Mn-Ni compound MnNi5 [P4/mmm] / GGA-PBEsol (remark: not the ground state) / volume of the unit cell (6 atoms) 62.05 Å³